tetragonal LaAlSi (lanthanum aluminum silicide) in I4_1md, tetragonal; r²SCAN; G-modulus 58.7 GPa; elastic modulus 142 GPa; Poisson's ratio 0.21; ρ_calc 4.67 g cm⁻³; inverse volume compressibility 80.7 GPa; A^U 0.32
Mg5RhAu2 in Pbam; r²SCAN; Fermi-level density of states g(EF) in the presence of SOC 0.28 per eV per atom
rhombohedral intermetallic CaAu8Sn3 in R3m, rhombohedral; r²SCAN; interband part of Im ε(ω) at a photon energy of 3 eV 13; interband part of Im ε(ω) at a photon energy of 5 eV 6.0
half-Heusler TaRhSn(100) surface, top layer half a plane of Rh, then TaSn; r²SCAN; out-of-plane displacement of outer rhodium atoms (positive away from the slab centre) -0.28 angstrom